Calculated properties

When Li2GaBO4 in I-4 is calculated with HSE06 hybrid DFT, the unit cell volume is 142.1 Å³, the number of atoms in the cell is 16 and the volume per atom is 8.880 Å³.
We ran HSE06 hybrid DFT on EuNi2In2 in C2/m and found that its conventional cell volume is 209.5 Å³ and its number of formula units Z is 2.
We ran DFT (PBE) on B20 cobalt monosilicide in P213 and found that its cell volume V (Z = 4) is 86.89 Å³ and its volume per atom is 10.86 Å³.
We ran PET-OMat-S (machine-learned potential) on TiCoSi in P-62m and found that its unit cell volume (9 atoms) is 116.7 Å³.
We ran r2SCAN meta-GGA on Lu3Ni7B2 in P63/mmc and found that its unit cell volume (Z = 2) is 301.7 Å³.
We ran r²SCAN+rVV10 on HgTlIn2P4 in I-42m and found that its unit-cell volume (Z = 2) is 409.9 Å³.
We ran r2SCAN meta-GGA on Ba2In2Ge in C2/m and found that its unit cell volume is 707.4 Å³, its number of formula units Z is 4 and its volume per atom is 35.37 Å³.
We ran MACE-MPA-0 (machine-learned potential) on TiPd4 in I4/m and found that its volume of the conventional unit cell is 152.9 Å³ and its number of atoms in the cell is 10.
When InGaSb2N4 in R3m is calculated with PET-OMAD-S (machine-learned potential), the conventional cell volume (hexagonal axes) is 367.7 Å³, the number of formula units Z is 3 and the volume per atom is 15.32 Å³.
When bismuth nickel oxide in R3m is calculated with r2SCAN meta-GGA, the conventional cell volume (hexagonal axes) is 173.6 Å³ and the number of formula units Z is 3.
When Zr2TiSnO8 in C222 is calculated with HSE06 hybrid DFT, the unit cell volume is 321.2 Å³ and the number of formula units Z is 2.
When SC16 gallium(III) arsenide in Pa-3 is calculated with r2SCAN meta-GGA, the unit cell volume is 337.3 Å³ and the number of formula units Z is 8.
When Nb4AlC3 MAX phase is calculated with r2SCAN meta-GGA, the unit cell volume is 207.5 Å³ and the number of formula units Z is 2.
We ran r2SCAN meta-GGA on Li3BaCrN3 in R-3 and found that its volume of the unit cell (hexagonal axes, Z = 6) is 597.1 Å³.
We ran revPBE on InGaAl2O6 in Cm and found that its cell volume is 228.5 Å³ and its number of formula units Z is 2.
When Li2SnSiS4 in I-42m is calculated with r²SCAN+rVV10, the unit cell volume is 313.6 Å³ and the number of atoms in the cell is 16.
When fluorite-type AuIn2 is calculated with DFT-LDA, the unit cell volume (12 atoms) is 270.4 Å³.
We ran vdW-DF on NbRuIrCu in Pmmm and found that its unit cell volume is 60.06 Å³ and its number of atoms in the cell is 4.
When dioxomolybdenum(VI) nitrate in P21/c is calculated with r²SCAN+rVV10, the volume of the conventional unit cell (Z = 4) is 579.9 Å³.
When C in Ia-3 is calculated with DFT (PBEsol), the volume of the unit cell (16 atoms) is 87.84 Å³ and the volume per atom is 5.490 Å³.
We ran PET-MAD-S 1.6 (machine-learned potential) on RbBiO2 in C2/c and found that its volume of the unit cell is 341.0 Å³, its number of formula units Z is 4 and its volume per atom is 21.31 Å³.
When open-framework elemental silicon (Si24) in Cmcm is calculated with r2SCAN meta-GGA, the unit cell volume is 519.7 Å³, the number of atoms in the cell is 24 and the volume per atom is 21.65 Å³.
When PbSnS2 in R-3m is calculated with r2SCAN meta-GGA, the cell volume (hexagonal axes) is 307.5 Å³ and the number of atoms in the cell is 12.
We ran r2SCAN meta-GGA on AgAsSe2 in R-3m and found that its unit cell volume (hexagonal axes, 12 atoms) is 257.1 Å³ and its volume per atom is 21.43 Å³.